Calculated properties

With r²SCAN, we obtain for Gd2Mg3PdRh2Y [Amm2, #38] an intraband plasma frequency of 2.61 eV, an RMS Fermi velocity of 2.76 ×10⁵ m/s, a λ × ρ_0 of 22.4 ×10⁻¹⁶ Ω m², a smallest principal plasma frequency of 2.26 eV, a largest principal plasma frequency of 3.11 eV and a product of bulk resistivity and mean free path (ρ_0λ) along the optimal axis of 15.9 ×10⁻¹⁶ Ω m². Calculations on Cu4NbRu [F-43m, #216] with r²SCAN yield a C11 of 349 GPa, a C12 of 143 GPa and a C44 of 67.4 GPa. With r²SCAN, we obtain for AgCd3F20Zr3 [P63/m, #176] (remark: has imaginary modes) a most negative phonon frequency of -43 cm-1, a maximum phonon frequency of 633 cm-1 and a highest LO phonon frequency at Γ of 633 cm-1. With PET-OMat-S (machine-learned potential), we obtain for RhV2 [Fd-3m, #227] (in the unit cell of Fe2Rh) (remark: without LO-TO splitting) an ω_max(Γ) of 530 cm-1. Calculations on Ga substituting for Al in AgAlS4Si [I-4, #82] (on 1 of 5 sublattice sites) with WC yield a theoretical widest band gap in the vicinity of the Fermi level of 2.509 eV and a theoretical highest occupied to lowest unoccupied eigenvalue gap of 2.509 eV. Calculations on N on O's site next to N on O's site in hexagonal La2O3 [P-3m1] with HSE (remark: a level of N_O–N_O may be missing) yield a total magnetization for charge state q = +3 of 1 Bohr magnetons, a total magnetization for charge state q = +2 of 2 Bohr magnetons and a total magnetization for charge state q = -2 of 0 Bohr magnetons. Calculations on vanadium substituting for Mo in beta-Mn-type Al2CMo3 (on 1 of 12 sublattice sites) with GGA-PBEsol yield a density of electronic states g(E) within roughly 0.4 eV on either side of the Fermi level of 0.647 states/eV per atom. Calculations on cesium ozonide [P21/c, #14] with HSE yield a volume of 21.8 Å3/atom. With r²SCAN, we obtain for Cd2K3O6Sb [C2/m, #12] an enthalpy of formation of -1.62 eV/atom. With r²SCAN, we obtain for the (111) face of cubic Laves phase Cu2Mg (Mg-terminated, with Cu beneath and, on the other side, terminated by 3 Cu, with Mg beneath) a surface energy γ̄ (mean of top and bottom surfaces) of 1.41 J/m² and a mean tensile surface stress averaged over in-plane directions of 0.3 N/m. Calculations on tetragonal Mo2N(001)/body-centered cubic W(100), fit 4 with r²SCAN+rVV10 yield a work of separation of 7.02 J/m², a shortest film–substrate distance of 2.00 Å and a work function difference (film minus the substrate) of -0.962 eV. Calculations on Al2Cu8Si [C2/m, #12] with r²SCAN yield a copper 3d density of states at the Fermi energy per eV per copper atom of 0.085, an aluminum 3p density of states at the Fermi energy per eV per aluminum atom of 0.34 and a silicon 3p density of states at the Fermi energy per eV per silicon atom of 0.47. Calculations on the (10-11) face of In7Te10 [R32, #155] (terminated by InTe1.5 (out of In2Te2), with Te beneath, from the bulk band edges) with r²SCAN+rVV10 yield a surface EA of 4.12 eV. With r²SCAN, we obtain for Pt4Y3Zn2 [C2/m, #12] a width of the photon-energy range with hyperbolic dispersion of 0.00 eV and an average interband ε₂ between 800 and 2500 nm of 34. Calculations on holes in Sr2CuGaO3S [P4/nmm] with HSE06 + SOC yield a Seebeck coefficient S at room temperature and doping concentration 1e+18 cm⁻³ of 598 uV/K, a Seebeck coefficient S at room temperature and doping concentration 1e+19 cm⁻³ of 399 uV/K, a Seebeck coefficient S at room temperature and doping concentration 1e+20 cm⁻³ of 201 uV/K and a Seebeck coefficient S at room temperature and doping concentration 1e+21 cm⁻³ of 37 uV/K. Calculations on AsMgPSn [Cc, #9] with r²SCAN+rVV10 yield a Mg phonon band center of 246 cm-1, a Sn phonon band center of 135 cm-1, an As phonon band center of 162 cm-1 and a P phonon band center of 273 cm-1. Calculations on cobalt dioxide [Pnnm, #58] with r²SCAN+U yield an enthalpy of formation of -0.89 eV/atom. Calculations on MgV3O9 [C2/c] with HSE yield a theoretical smallest direct gap of 1.17 eV. Calculations on cubic YZn(110) on B1 MgO(100) with r²SCAN+rVV10 with HSE06 band edges (remark: this method failed a lab check: a barrier's change between two metals on one substrate) yield a hole Schottky barrier of 4.82 eV. Calculations on V2FeRh [P4/mmm] with r²SCAN yield a reflectance dip wavelength of 490 nm and a reflectance at the local minimum of the reflection spectrum of 51 %. Calculations on monoclinic CaGe2O5 with r²SCAN yield an electron density-of-states effective mass of 0.36 m0, a conduction band effective density of states N_c at room temperature of 5.4e+18 cm⁻³, a gap to the next-higher conduction band of 2.46 eV, a hole effective mass of 3.2 m0, a hole density-of-states effective mass of 6.0 m0 and a 300 K effective density of valence-band states N_V of 3.7e+20 cm⁻³. With G0W0+BSE, we obtain for alpha-cristobalite GeO2 [P41212] (-0.8% uniaxial strain along [110]) a binding energy of the lowest Q = 0 exciton of 0.837 eV and a real part of the complex refractive index at 589 nm with excitonic effects of 1.729. Experiment gives unstrained GeO2 (amorphous) a refractive index of 1.607 (at 589 nm). Calculations on KSe2Sm [R-3m, #166] with HSE yield a density of electronic states g(E) within roughly 0.2 eV on either side of the Fermi level of 0.722 states/eV per atom, an electron spin polarization in an energy window around E_F of 98.87 % and a largest single-site spin moment (m_max) of 5.401 Bohr magnetons. Calculations on β-ZrMo2O8(20-1) covered by rhombohedral TlSbTe2(0001) with r²SCAN+rVV10 with HSE06 band edges yield a ΔE_v (film relative to the substrate) of 4.31 eV. Calculations on aluminum vanadate [P2/c, #13] with HSE yield a theoretical band gap of 2.80 eV. Calculations on the complex formed by Sc substituting for Zr and La substituting for Zr in monoclinic zirconia [P21/c, #14] with HSE (remark: the host may rearrange around La_Zr–Sc_Zr(+1); a lower state of La_Zr–Sc_Zr(+1) may be missing) yield a total magnetization for charge state q = +1 of 1 Bohr magnetons. With r²SCAN, we obtain for ordered Ti2Ga0.5Al0.5 [P4/mmm, #123] a Ti 3d electron count per atom (filled states) of 2.9, a Ti 3d-band center vs. E_F (occupied states) of -1.38 eV, a Ga 4s electron count per atom (filled states) of 1.2, a Ga 4s-band center vs. E_F (occupied states) of -6.83 eV, a Ga 4p electron count per atom (filled states) of 2.6 and a Ga 4p-band center vs. E_F (occupied states) of -2.72 eV. With r²SCAN, we obtain for N3Sn3Y4Zr2 [C2/c, #15] an EFG tensor eigenvalue V_zz for Zr of 4.04 ×10²¹ V/m², an EFG asymmetry (Zr) of 0.27, a Zr quadrupolar coupling magnitude of 17.2 MHz and a highest nuclear quadrupole resonance frequency of zirconium of 5.08 MHz. Calculations on Cl6I5Sb [P-1, #2] with r²SCAN+rVV10 yield a hole effective mass at 9° from the normal to the ab plane of 3.1 m0 and an effective mass of holes at 9° to the a-axis of 6.9 m0. Calculations on Ca2CuGa7 [P4mm] with r²SCAN yield an enthalpy of formation of -0.43 eV/atom. With r²SCAN+rVV10, we obtain for Cs4ThNp3Se8 [R-3m] a ρλ figure of merit along the worst transport axis of 99.1 ×10⁻¹⁶ Ω m² and a current spin polarisation P of 76 %. With r²SCAN, we obtain for V5Ge3 [P63/mcm] a B_0 of 124 GPa.